Simulation summary

We ran r²SCAN+rVV10 with HSE06 band edges on a BN (0001) [P6$_{3}$/mmc]/Ca$_{2}$Sn (101) [Pnma] stack and found that its valence offset (film less substrate) is -4.12 eV and its conduction offset (film less substrate) is 1.02 eV. When an AgInTe$_{2}$ (110) [I$\bar{4}$2d]/InGaSb$_{2}$ (112) [P$\bar{4}$m2] [zincblende (110)] stack, lattice match 2 is calculated with r²SCAN+rVV10 with dielectric-dependent hybrid r²SCAN band edges (remark: not checked against measurements), the valence offset (film less substrate) is -0.61 eV and the conduction offset (film less substrate) is 0.26 eV. Experimentally, the interface of SrTiO3 with LaAlO3 has a valence band offset of 0.15 eV (LaAlO3's edge is the higher). We ran r²SCAN+rVV10 with HSE06 band edges on a LaAlO$_{3}$ (10$\bar{1}$4) [R$\bar{3}$c]/SrTiO$_{3}$ (110) [Pm$\bar{3}$m] stack and found that its valence offset (film less substrate) is -0.149 eV and its conduction offset (film less substrate) is 1.76 eV. When a ZnSnAs$_{2}$ (101) [I$\bar{4}$2d]/TiO$_{2}$ (110) [P4$_{2}$/mnm] stack is calculated with r²SCAN+rVV10 with HSE06 band edges, the valence offset (film less substrate) is 2.78 eV and the conduction offset (film less substrate) is 0.05 eV. We ran r²SCAN+rVV10 with HSE06 band edges on a CuGaSe$_{2}$ (110) [I$\bar{4}$2d]/BaTiO$_{3}$ (11$\bar{2}$0) [R3m] stack and found that its valence offset (film less substrate) is 3.06 eV and its conduction offset (film less substrate) is 0.754 eV. When a Se (10$\bar{1}$0) [P3$_{1}$21]/GeO$_{2}$ (101) [P4$_{2}$/mnm] stack is calculated with r²SCAN+rVV10 with HSE06 band edges, the valence offset (film less substrate) is 2.27 eV and the conduction offset (film less substrate) is 0.0995 eV. When a BiOCl (001) [P4/nmm]/AuBr (001) [P4$_{2}$/ncm] stack is calculated with r²SCAN+rVV10 with HSE06 band edges, the valence offset (film less substrate) is -2.36 eV and the conduction offset (film less substrate) is -1.50 eV. When a GaN (11$\bar{2}$0) [P6$_{3}$mc]/CaNb$_{2}$O$_{6}$ (100) [Pbcn] stack is calculated with r²SCAN+rVV10 with HSE06 band edges, the valence offset (film less substrate) is 1.24 eV and the conduction offset (film less substrate) is -0.845 eV. We ran r²SCAN+rVV10 with HSE06 band edges on a GaN (11$\bar{2}$0) [P6$_{3}$mc]/InGa$_{3}$N$_{4}$ (010) [Cm] [wurtzite (11-20)] stack and found that its valence offset (film less substrate) is -0.307 eV and its conduction offset (film less substrate) is 0.705 eV. We ran r²SCAN+rVV10 with HSE06 band edges on a Ba$_{2}$ZnN$_{2}$ (001) [I4/mmm]/Mg$_{2}$SiO$_{4}$ (101) [Pnma] stack and found that its valence offset (film less substrate) is 4.10 eV and its conduction offset (film less substrate) is -1.50 eV. When C2/m As2Te3(001) on Pbca PdS2(001) is calculated with r²SCAN+rVV10 with HSE06 band edges, the valence offset (film less substrate) is 0.35 eV and the conduction offset (film less substrate) is 0.11 eV. When a Si (110) [Fd$\bar{3}$m]/Ba$_{4}$Sb$_{2}$O (001) [I4/mmm] stack, lattice match 2 is calculated with r²SCAN+rVV10 with HSE06 band edges, the valence offset (film less substrate) is 0.463 eV and the conduction offset (film less substrate) is 0.623 eV.